First-principles data

We ran DFT-r2SCAN on YGeSe (No. 129) and found that its elastic constant (C11) is 160 GPa, its elastic constant (C12) is 45.6 GPa, its elastic constant (C13) is 42.7 GPa, its elastic constant (C33) is 121 GPa, its elastic constant (C44) is 35.4 GPa and its elastic constant (C66) is 74.2 GPa.
We ran r²SCAN+rVV10 on CuHg2GaSe4 (No. 82) and found that its states at Fermi level with spin-orbit coupling is 0.00 per eV per atom.
When Pb3O2(SO4) (No. 63) is calculated with r²SCAN with spin–orbit coupling, the r2SCAN gap with the coupling is 2.98 eV.
When Ti4NiZn (No. 123) is calculated with DFT-r2SCAN, the interband ε2 (0.5 eV) is 53, the interband ε2 (0.75 eV) is 42, the interband ε2 (1 eV) is 39, the interband ε2 (1.25 eV) is 37, the interband ε2 (1.5 eV) is 31 and the interband ε2 (2 eV) is 27.
We ran DFT-r2SCAN on Mg5S3Se2 (Cm) (-1.2% biaxial strain in the (001) plane) and found that its longest distance from Mg to its first shell of neighbours is 2.563 Å and its strain normal to the (001) plane is 1.412 %.
We ran r²SCAN with spin–orbit coupling on conduction-band electrons in Na2MgPb (No. 194) (remark: The undoped crystal's own electrons and holes change the coefficient by 10 μV/K or more up to 10²⁰ per cm³ at 300 K, up to 10²⁰ at 600 K and up to 10²⁰ at 900 K, and the second set's often at heavier doping and lower temperature too. Those values, of which some even have their sign reversed, hang on the overlap, and on giving electrons and holes the same relaxation time. r2SCAN can close a real gap. HSE06 gives these bands no gap) and found that its highest power factor over relaxation time (300 K) is 9.9 ×10¹⁰ W/(m K² s), its highest power factor over relaxation time (600 K) is 32 ×10¹⁰ W/(m K² s) and its highest power factor over relaxation time (900 K) is 56 ×10¹⁰ W/(m K² s).
We ran DFT-r2SCAN on Ba2MgCu3Sn4 (P-4m2) and found that its electrons per atom (filled shells, Ba 5p) is 6.0, its band centre from the Fermi level (filled shells, Ba 5p) is -13.40 eV, its electrons per atom (filled shells, Cu 3d) is 9.8, its band centre from the Fermi level (filled shells, Cu 3d) is -2.86 eV, its electrons per atom (filled shells, Sn 5s) is 1.6 and its band centre from the Fermi level (filled shells, Sn 5s) is -7.10 eV.
When R-3m Bi2Te2S(0001) with an I4_1md TaP(103) overlayer is calculated with r²SCAN+rVV10, the shortest distance across is 3.06 Å.
We ran r²SCAN+rVV10 on La3SnO (No. 221) and found that its density is 7.16 g/cm³, its energy above competing phases is -12 meV/atom, its cohesive energy is 5.50 eV/atom and its states at Fermi level is 0.90 per eV per atom.
When BiAlRhO6 (No. 163) is calculated with DFT-r2SCAN, the bulk over shear modulus is 1.59, the longitudinal sound speed is 6.16 km/s, the transverse sound speed is 3.60 km/s, the mean sound speed is 4.00 km/s, the Debye temperature is 535 K and the minimum lattice thermal conductivity is 1.5 W/(m K).
We ran r²SCAN+rVV10 with HSE06 band edges on a selenium-site vacancy (V_Se) in Ag2SnTe2Se (No. 36) and found that its transition level above valence band (0/-1) is 0.11 eV, its transition level below conduction band (0/-1) is 0.43 eV, its transition level above valence band (-1/-2) is 0.22 eV and its transition level below conduction band (-1/-2) is 0.32 eV.
When Ti4PdC2 (No. 63) is calculated with DFT-r2SCAN, the bulk modulus is 192 GPa.
We ran DFT-r2SCAN on Ba3Al2Ge4 (No. 12) (remark: metallic, and in good metals electrons carry most of the heat) and found that its bulk over shear modulus is 1.41, its longitudinal sound speed is 4.19 km/s, its transverse sound speed is 2.53 km/s, its mean sound speed is 2.80 km/s, its Debye temperature is 277 K and its minimum lattice thermal conductivity is 0.57 W/(m K).
When R3m InSe(0001) with a Pnma TiB(001) overlayer is calculated with r²SCAN+rVV10 (remark: this method failed a lab check: work of separation), the work of separation is 1.87 J/m².
We ran DFT-r2SCAN on LaMgNiAl (No. 38) and found that its absorption of a small sphere in water (400 to 700 nm) is 15 μm²/μm³ and its absorption of a small sphere in water (700 to 1350 nm) is 4.7 μm²/μm³.
When Y2CuP2O (No. 12) (at 300 K) is calculated with DFT-r2SCAN, the median free path (heat carriers) is 40 nm, the median speed (heat carriers) is 2.9 km/s and the median lifetime (heat carriers) is 12 ps.
When TmBi2O4Cl (No. 123) is calculated with DFT-r2SCAN, the strongest infrared line is 275 cm-1, the strongest infrared line's intensity is 3943 km/mol, the total infrared intensity is 6630 km/mol and the highest polar longitudinal frequency is 562 cm-1.
We ran r²SCAN+U on BiCrAsO6 (No. 5) and found that its shear modulus is 62.7 GPa, its Young's modulus is 166 GPa, its Poisson ratio is 0.32, its density is 6.72 g/cm³, its hydrostatic bulk modulus is 151 GPa and its universal anisotropy index is 2.4.
We ran DFT-r2SCAN on the interface between La5Si3 and Si(001), with interfacial Sb and found that its interface energy is -0.11 J/m².
When p-type carriers in Ag2MgGeO4 (No. 82) is calculated with r²SCAN with spin–orbit coupling (remark: The undoped crystal's own electrons and holes change the coefficient by 10 μV/K or more up to 10¹⁸ per cm³ at 600 K and up to 10²⁰ at 900 K, and the second set's often at heavier doping and lower temperature too. Those values, of which some even have their sign reversed, hang on the gap, and on giving electrons and holes the same relaxation time. r2SCAN usually makes a gap too narrow. HSE06 gives these bands a gap of 1.93 eV), the Seebeck coefficient at 900 K (doping 1e+18 per cm³) is -353 μV/K, the Seebeck coefficient at 900 K (doping 1e+19 per cm³) is 119 μV/K, the Seebeck coefficient at 900 K (doping 1e+20 per cm³) is 437 μV/K and the Seebeck coefficient at 900 K (doping 1e+21 per cm³) is 247 μV/K.
When ZrS3 (P21/m) is calculated with r²SCAN+rVV10, the elastic constant (C11) is 111 GPa, the elastic constant (C12) is 24.4 GPa, the elastic constant (C13) is 11.9 GPa, the elastic constant (C22) is 158 GPa, the elastic constant (C23) is 18.9 GPa and the elastic constant (C33) is 51.9 GPa.
We ran DFT-r2SCAN on the (100) surface of Cs3(HSeO4)(SeO4) (No. 11) (outermost layer 2 Cs, subsurface 2 O) and found that its tensile surface stress averaged over directions is -0.1 N/m.
We ran r²SCAN+rVV10 on Fm-3m TmN(100) with a Fm-3m Rh(100) overlayer (remark: this method failed a lab check: work of separation) and found that its work of separation is 2.36 J/m².
We ran DFT-r2SCAN on Sr4ZrN4 (No. 2) (at 600 K) and found that its median free path (heat carriers) is 12 nm, its median speed (heat carriers) is 2.6 km/s and its median lifetime (heat carriers) is 4.0 ps.
We ran rev-vdW-DF2 on Ti2W2S5Se3 (No. 8) and found that its density of states within about 0.4 eV of the Fermi level is 0.555 states/eV per atom.
We ran WC on ZrPtIn (P-62m) and found that its lowest optical phonon at the zone centre (negative if imaginary) is 67.16 cm⁻¹.
We ran DFT-r2SCAN on Bi2ScZr4N4 (No. 164) and found that its volume is 16 Å³ per atom.
When electrons in Ba3Sc2WO9 (P-3m1) is calculated with HSE06 with spin–orbit coupling, the highest power factor over relaxation time (300 K) is 27 ×10¹⁰ W/(m K² s), the highest power factor over relaxation time (600 K) is 45 ×10¹⁰ W/(m K² s) and the highest power factor over relaxation time (900 K) is 51 ×10¹⁰ W/(m K² s).
When zirconium replacing lanthanum (Zr_La) in SrLaAsSe (No. 160) (in the growth that favours it most) is calculated with r²SCAN+rVV10 with HSE06 band edges, the formation energy with Fermi level at valence band top (charge +1) is -0.21 eV and the formation energy with Fermi level at valence band top (charge 0) is 1.14 eV.
We ran DFT-HSE06 on the (11-20) surface of Pb2CdSn2S5 (R-3m) (8.1 Å film) and found that its surface electron affinity is 3.2 eV.
When Nd2Bi (No. 139) is calculated with r²SCAN+rVV10, the unscreened plasma energy of free electrons is 2.96 eV, the least unscreened plasma energy over polarisations is 1.92 eV, the lowest plasmon is 13.01 eV, the sunlight absorbed by an opaque piece is 53 %, the daylight through a 10 nm film is 31 % and the width of hyperbolic range is 0.00 eV.
When La3Mg2As2S2 (No. 166) is calculated with r²SCAN+rVV10, the shear modulus is 43 GPa and the Young's modulus is 109 GPa.